At the r²SCAN+U level, potassium chromite (space group R-3m) (at 600 K) shows a median phonon group velocity (heat-carrying modes, κ_max direction) of 3.0 km/s and a median lifetime of the phonons responsible for heat conduction along the easiest heat-flow direction of 2.4 ps.
At the r²SCAN+rVV10 level, CsAuSe3 (space group C2/c) (at 300 K) shows a median phonon group velocity (heat-carrying modes, κ_max direction) of 0.93 km/s and a median lifetime of the phonons responsible for heat conduction along the easiest heat-flow direction of 3.7 ps.
According to r²SCAN+rVV10, CaSc2Te4 (space group P2/m) (at 300 K) has a median phonon group velocity (heat-carrying modes, κ_max direction) of 1.4 km/s and a median lifetime of the phonons responsible for heat conduction along the easiest heat-flow direction of 16 ps.
At the DFT (r2SCAN) level, Ca2ScAlS5 (space group Cmc21) (at 300 K) shows a median phonon group velocity (heat-carrying modes, κ_max direction) of 1.9 km/s and a median lifetime of the phonons responsible for heat conduction along the easiest heat-flow direction of 2.5 ps.
At the DFT (r2SCAN) level, Ru(TeO3)2 (space group P21/c) (at 600 K) shows a median phonon group velocity (heat-carrying modes, κ_max direction) of 1.7 km/s and a median lifetime of the phonons responsible for heat conduction along the easiest heat-flow direction of 7.0 ps.
According to DFT (r2SCAN), ditantalum pentoxide (space group Pmmn) (at 600 K) has a median heat-carrier speed in the least thermally conductive direction of 2.5 km/s and a median relaxation time τ of the heat carriers in the most thermally resistive direction of 1.9 ps.